First-principles data

r²SCAN run on EuS (space group Pm-3m) finished: magnetic moment = 3.5 μB per atom; vs observed: EuS (NaCl type, Fm-3m): saturation moment per atom 3.44 μB (0 K)
r2SCAN+U run on Ag2FeO3 (space group C2/m) finished: magnetic moment = 0.0 μB per atom
r2SCAN+rVV10 run on BiCl3 (space group Fddd) finished: magnetic moment = 0.0 μB per atom
optB86b-vdW run on Rb3I2 (space group R-3m) finished: magnetic moment = 0.0 μB per atom